## monoclinic PtTeF2 in P2_1/m
rev-vdW-DF2 results
volume of the unit cell: 141.6 Å³
number of atoms in the cell: 8

## In4P2NSb in P3m1
PET-OMat-S (machine-learned potential) results
unit cell volume (Z = 1): 206.5 Å³
volume per atom: 25.82 Å³